DFT results

Q: What does PBE+U give for Ca3PtCrO6 (C2/c)?
A: The unit cell volume is 565.4 Å³, the number of atoms in the cell is 44 and the volume per atom is 12.85 Å³.

Q: What does DFT (r2SCAN) give for Li2TiTeO6 (P-31c)?
A: The cell volume V is 220.0 Å³ and the number of atoms in the cell is 20.

Q: What does DFT (r2SCAN) give for Zr2Ti2N3 (C2/m)?
A: The volume of the unit cell (14 atoms) is 172.3 Å³.

Task: estimate the hybrid DFT (HSE06) result for Hf2TeSe7 (Pm).
Answer: cell volume V 254.5 Å³ and number of formula units Z 1

Task: estimate the r²SCAN+rVV10 result for Ba6ZrS8 (Fm-3m).
Answer: unit cell volume (Z = 4) 1962 Å³

Q: What does MACE-MPA-0 (machine-learned potential) give for 4H-GeC (P63mc)?
A: The unit cell volume is 99.08 Å³ and the number of atoms in the cell is 8.

Q: What does MACE-MPA-0 (machine-learned potential) give for CsAuSe (Cmcm)?
A: The cell volume (Z = 4) is 465.8 Å³ and the volume per atom is 38.81 Å³.

Q: What does DFT (r2SCAN) give for TaW2N3 (R32)?
A: The volume of the unit cell (hexagonal axes, Z = 3) is 187.7 Å³.

Task: estimate the PBE+D3(BJ) result for MoReS4 (P-6m2).
Answer: unit cell volume 102.1 Å³ and number of formula units Z 1

Task: estimate the DFT-PBEsol result for lead metastannate (R-3c).
Answer: cell volume (hexagonal axes, 30 atoms) 404.2 Å³

Task: estimate the r²SCAN+rVV10 result for cubic perovskite rubidium calcium trifluoride.
Answer: unit cell volume 86.70 Å³ and number of formula units Z 1

Task: estimate the r²SCAN+rVV10 result for Cs2PoSe (Pnma).
Answer: unit-cell volume 696.0 Å³ and number of formula units Z 4

Task: estimate the r²SCAN+rVV10 result for Au2RuF8 (P-1).
Answer: unit cell volume (11 atoms) 157.2 Å³

Task: estimate the r²SCAN+rVV10 result for Ca3GeSe3S (P21).
Answer: cell volume V (Z = 2) 399.2 Å³

Task: estimate the hybrid DFT (HSE06) result for Sc3SiTe2 (Immm).
Answer: volume of the conventional unit cell (Z = 2) 283.7 Å³

Task: estimate the r²SCAN+SOC result for RbYbBr3 (Pm-3m).
Answer: cell volume V 176.8 Å³ and number of formula units Z 1

Task: estimate the DFT (r2SCAN) result for Na3GaSn3S8 (R-3m).
Answer: conventional cell volume (hexagonal axes, 45 atoms) 1002 Å³

Task: estimate the PET-OMAD-S (machine-learned potential) result for caesium auride (Pm-3m).
Answer: cell volume V (2 atoms) 71.93 Å³

Q: What does DFT-PBEsol give for Fe5Pt3 (I4/mmm)?
A: The volume of the conventional unit cell is 207.5 Å³ and the number of formula units Z is 2.

Q: What does HISS give for Ta2Ti3Ir (R-3m)?
A: The unit cell volume (hexagonal axes) is 297.8 Å³ and the number of atoms in the cell is 18.

Q: What does DFT (r2SCAN) give for Zr5NbC3 (C2/m)?
A: The cell volume is 599.0 Å³ and the number of atoms in the cell is 36.

Q: What does r²SCAN+rVV10 give for Sc3SnC (Pm-3m)?
A: The volume of the conventional unit cell (5 atoms) is 91.85 Å³.

Task: estimate the HSE12s result for Ta2W4Mo (R-3m).
Answer: volume of the conventional unit cell (hexagonal axes, 21 atoms) 340.9 Å³ and volume per atom 16.23 Å³

Task: estimate the PET-OMAD-S (machine-learned potential) result for Ge5Si7 (P3m1).
Answer: volume of the conventional unit cell (12 atoms) 252.6 Å³